formula	space group	functional	theoretical smallest direct gap [eV]
SnHf3O8	Immm	HSE06	4.474